r²SCAN+rVV10 with independent particles and r²SCAN+rVV10's gap gives Al1 K1 Sb4 (No. 62) (gap: own, wavelength: 589, thickness: 500) a polarization anisotropy of the absorption onset of 0.57 eV, an α(589 nm) of 18.89 per μm, a photovoltaic efficiency limit for an absorber thickness of 500 nm of 12.8 % and an ion-clamped dielectric constant within the independent-particle approximation (IPA) of 12.52.
r²SCAN with independent particles and G0W0's gap predicts that O3 Sr1 Ti1 (No. 167) (gap: G0W0, wavelength: 193, thickness: 500) has a polarization anisotropy of the absorption onset of 0.00 eV, an α(193 nm) of 108.49 per μm, a photovoltaic efficiency limit for an absorber thickness of 500 nm of 0.0 %, an ion-clamped dielectric constant within the independent-particle approximation (IPA) of 4.83 and an Abbe number V_d of 21.4. When O3 Sr1 Ti1 (Pm-3m) is measured, the electronic permittivity is 6.1 (from refractive index squared).
r²SCAN with independent particles and HSE06's gap gives Ba3 Se1 Si4 (No. 62) (gap: HSE06, wavelength: 589, thickness: 500) a polarization anisotropy of the absorption onset of 0.22 eV, an α(589 nm) of 4.05 per μm, a photovoltaic efficiency limit for an absorber thickness of 500 nm of 21.3 % and an ion-clamped dielectric constant within the independent-particle approximation (IPA) of 8.75.